Simulation summary

rhombohedral Ag₆ZrF₁₂(0001) slab [R-3, rhombohedral], 3 F termination above 3 F and 3 Ag; r2SCAN; half the trace of the surface stress tensor (tensile positive): 0.7 N/m
orthorhombic DyCrB₄(211) slab [Pbam, orthorhombic], DyCrB₄ termination above DyCrB₄; r2SCAN; half the trace of the surface stress tensor (tensile positive): 1.4 N/m
orthorhombic lead(IV) oxide(001) slab [Pnma, orthorhombic], half a layer of O termination above Pb, half a layer of O, 2 O, Pb, Pb, 2 O and 2 O; r2SCAN; half the trace of the surface stress tensor (tensile positive): 1.0 N/m
rhombohedral Cu₃MgFe₂O₈(10-11) slab [R-3m, rhombohedral], half a layer of Cu termination above Fe; r2SCAN; half the trace of the surface stress tensor (tensile positive): 0.3 N/m
tetragonal LaOs₄B₄(001) slab [P4₂/n, tetragonal], Os₂B₂ termination above La; r2SCAN; half the trace of the surface stress tensor (tensile positive): 2.8 N/m
orthorhombic trimanganese silicide(001) slab [Pmmn, orthorhombic], 2 Mn termination above Si; r2SCAN; half the trace of the surface stress tensor (tensile positive): 0.3 N/m
orthorhombic PrCuSn₂(001) slab [Cmcm, orthorhombic], PrCuSn₂ termination above PrCuSn₂; r2SCAN; half the trace of the surface stress tensor (tensile positive): 1.7 N/m
monoclinic Sc₄ZrO(301) slab [C2/c, monoclinic], Sc₄ZrO termination above Sc₄ZrO; r2SCAN; half the trace of the surface stress tensor (tensile positive): 1.7 N/m